Simulation summary

With r2SCAN, we obtain for Pd5Ge (space group C2/m, #12) an elastic stiffness constant C11 of 274 GPa, an elastic stiffness constant C12 of 117 GPa, an elastic stiffness constant C13 of 132 GPa, an elastic stiffness constant C22 of 242 GPa, an elastic stiffness constant C23 of 154 GPa and an elastic stiffness constant C33 of 218 GPa.
Calculations on Pd7Se2 (space group P21/c) with r2SCAN yield an elastic stiffness constant C11 of 169 GPa, an elastic stiffness constant C12 of 130 GPa, an elastic stiffness constant C13 of 127 GPa, an elastic stiffness constant C22 of 200 GPa, an elastic stiffness constant C23 of 127 GPa and an elastic stiffness constant C33 of 171 GPa.